First-principles data

Task: estimate the r2SCAN meta-GGA result for orthorhombic Ti2Nb3Al3 (Pmmm).
Answer: hull distance 65 meV/atom, cohesive energy of the solid 5.25 eV/atom, N(EF) 0.73 per eV per atom, unrenormalised electronic heat capacity coefficient 13.84 mJ/(mol K²) and theoretical density 5.64 g/cc

Task: estimate the r2SCAN meta-GGA result for La2Zn5Si3 (P-4m2).
Answer: hull distance 113 meV/atom, cohesive energy of the solid 3.32 eV/atom, N(EF) 0.31 per eV per atom, unrenormalised electronic heat capacity coefficient 7.2 mJ/(mol K²) and theoretical density 6.08 g/cc